C3H12AlN in R3m by HSE06+D3 (remark: doubtful: two programs disagree under rVV10) => volume of the conventional unit cell (hexagonal axes, Z = 3) 477.3 Å³
Cu1 Ni5 Se6 in R-3 by MACE-MPA-0 (machine-learned potential) => unit cell volume (hexagonal axes) 571.6 Å³, number of atoms in the cell 36
Hf1 O8 Si2 Zr1 in C222 by PBE => unit cell volume 278.3 Å³, number of formula units Z 2
calcium magnesium orthosilicate olivine by vdW-DF3-opt2 => cell volume (Z = 4) 341.0 Å³